Calculated properties

LiBaScO3 (Cmcm), temperature: 300 by Boltzmann equation in PET-MAD, on a structure that the potential relaxed and DFT didn't → average phonon thermal conductivity at room temperature from Boltzmann transport with an ML potential 6.67 W/mK, κ_L along the highest-κ_L direction (BTE, MLIP, 300 K) 9.71 W/mK, MLIP-BTE phonon thermal conductivity at room temperature, minimised over all directions 4.12 W/mK, anisotropy factor κ_lat(max)/κ_lat(min) at room temperature from the BTE with MLIP force constants 2.36, average isotopically pure lattice thermal conductivity at room temperature (BTE, machine-learning potential) 6.73 W/mK, phonon ⟨Γ/ω⟩ at room temperature (MLIP, BTE) 2.5 %
Mn3CAs (P-4m2) by r2SCAN → mass per unit volume 6.19 g/cm³, E_coh per atom 4.16 eV atom⁻¹, DOS at the Fermi level 0.48 per eV per atom
lithium azide (LiN3) by PBE → atomic volume 11 A^3/atom
L21 Au2TiIn by r2SCAN → mass per unit volume 12.78 g/cm³, signed distance to the hull of all other phases (positive above) 77 meV atom⁻¹, E_coh per atom 3.82 eV atom⁻¹, DOS at the Fermi level 0.38 per eV per atom
AuInGa(111) slab (F-43m) by r2SCAN+rVV10 → γ_surf 0.9 J/m^2
ScMgAg (I4mm) by r2SCAN → magnetic moment 0.0 Bohr magnetons per atom
CoMn2O5(OH) (P21) by r2SCAN+rVV10 → formation energy -1.7 eV atom⁻¹
AgInGeSe4 (I-4) by r2SCAN+rVV10 → mass per unit volume 5.59 g/cm³, signed distance to the hull of all other phases (positive above) -16 meV atom⁻¹, E_coh per atom 3.39 eV atom⁻¹